Calculated properties

| Crystal | Space group | Method | MCA constant K from self-consistent r2SCAN calculations [MJ/m³] | E_MCA per magnetic atom (self-consistent r2SCAN+SOC) [meV] |
|---|---|---|---|---|
| Cs₂FeAuF₆ | P4/mmm | r²SCAN with spin-orbit coupling, self-consistent | -0.13 | -0.147 |
| Ta₄MnFe₃ | P4/mmm | r²SCAN with spin-orbit coupling, self-consistent | 0.67 | 0.160 |